Simulation summary

As4 B1 Cs6 Ga1 (space group C2)
functional: DFT (r2SCAN)
unit cell volume (24 atoms): 1024 Å³
volume per atom: 42.68 Å³

Br3 Pb1 Tl1 (space group Pnma)
functional: PET-OMAD-S (machine-learned potential)
unit cell volume: 642.9 Å³
number of atoms in the cell: 20

Ge4Sb2Te5Se (space group Pm)
functional: rVV10
unit cell volume: 371.1 Å³
number of formula units Z: 1

Ca1 F6 Mo1 (space group R-3)
functional: r2SCAN+U
unit cell volume (hexagonal axes): 391.2 Å³
number of atoms in the cell: 24

SrCrF4 (space group I4/mcm)
functional: r2SCAN+U
conventional cell volume (24 atoms): 351.8 Å³

Ti2 Zn3 (space group P4/m)
functional: DFT (r2SCAN)
conventional cell volume: 151.3 Å³
number of atoms in the cell: 10

CsKF2 (space group R-3m)
functional: DFT (r2SCAN)
conventional cell volume (hexagonal axes, 12 atoms): 272.9 Å³
volume per atom: 22.74 Å³

C40 MoSi2
functional: DFT (r2SCAN)
unit cell volume (Z = 3): 119.7 Å³

Ga1 Rh2 Ta1 (space group P4/mmm)
functional: PET-MAD-S 1.6 (machine-learned potential)
volume of the unit cell: 58.36 Å³
number of atoms in the cell: 4

HfZr2S4Se2 (space group P-3m1)
functional: PET-OMat-S+D3(BJ) (machine-learned potential)
cell volume: 203.1 Å³
number of atoms in the cell: 9

Ge1 Si9 (space group Cm)
functional: SCAN
unit cell volume: 404.8 Å³
number of formula units Z: 2

ZrNi2As2 (space group I4/mmm)
functional: DFT (PBEsol)
unit cell volume: 147.0 Å³
number of formula units Z: 2
volume per atom: 14.70 Å³

ZrIrNiAl (space group F-43m)
functional: DFT (r2SCAN)
unit cell volume (16 atoms): 241.8 Å³
volume per atom: 15.12 Å³

Li3 Mo2 Na1 O12 Tc2 (space group Pn-3)
functional: DFT (r2SCAN)
conventional cell volume: 411.6 Å³
number of formula units Z: 2

Rh1 Sn1 V1 (space group F-43m)
functional: B1WC
unit-cell volume: 211.4 Å³
number of formula units Z: 4

Tc1 V4 (space group I4/m)
functional: DFT (r2SCAN)
unit cell volume: 133.4 Å³
number of atoms in the cell: 10

Pb3 S2 Se4 Zn3 (space group Cm)
functional: DFT (PBEsol)
cell volume V (Z = 2): 666.1 Å³
volume per atom: 27.75 Å³

Ag3 La4 Pt2 Zn3 (space group Fmm2)
functional: SCAN+rVV10
conventional cell volume (48 atoms): 1098 Å³

Br3 Cl3 Li5 Na1 (space group P1)
functional: DFT (r2SCAN)
unit cell volume: 288.0 Å³
number of atoms in the cell: 12

In1 Si3 Sr4 (space group Pmm2)
functional: MACE-MPA-0 (machine-learned potential)
unit cell volume (Z = 1): 238.1 Å³

Ca1 Ga2 Rh3 (space group P6/mmm)
functional: HISS+SOC
volume of the unit cell: 102.0 Å³
number of atoms in the cell: 6
volume per atom: 17.01 Å³

Br2 Ga2 Hg3 Te5 (space group P1)
functional: r2SCAN+rVV10
unit-cell volume: 396.8 Å³
number of atoms in the cell: 12

C2 Ta1 W1 (space group P-6m2)
functional: PET-OMat-S (machine-learned potential)
unit cell volume: 50.65 Å³
number of formula units Z: 1

Cd3 Co2 P6 Sm4 (space group Cmcm)
functional: DFT (PBE)
cell volume (Z = 4): 1231 Å³
volume per atom: 20.52 Å³